trigonal NiAuSi2 [P-3m1]
functional: DFT (r2SCAN)
resistivity × MFP, worst axis: 17.4 ×10⁻¹⁶ Ω m²

Ca2Co [C2/m]
functional: r²SCAN+rVV10
resistivity × MFP, worst axis: 57.0 ×10⁻¹⁶ Ω m²

tetragonal Zr3Ni2Ru [P4/mmm]
functional: DFT (r2SCAN)
resistivity × MFP, worst axis: 14.8 ×10⁻¹⁶ Ω m²

Mg4RhIn3 [P4/mmm]
functional: DFT (r2SCAN)
resistivity × MFP, worst axis: 11.4 ×10⁻¹⁶ Ω m²

YPt2Si2 [Fmmm]
functional: DFT (r2SCAN)
resistivity × MFP, worst axis: 23.3 ×10⁻¹⁶ Ω m²

tetragonal TiPd5Ag2 [I4/mmm]
functional: DFT (r2SCAN)
resistivity × MFP, worst axis: 27.5 ×10⁻¹⁶ Ω m²

YNiRh4Ga2 [P4/mmm]
functional: DFT (r2SCAN)
resistivity × MFP, worst axis: 53.9 ×10⁻¹⁶ Ω m²

hcp Gd [P63/mmc]
functional: DFT (r2SCAN)
resistivity × MFP, worst axis: 28.2 ×10⁻¹⁶ Ω m²
spin polarisation of the current: 29 %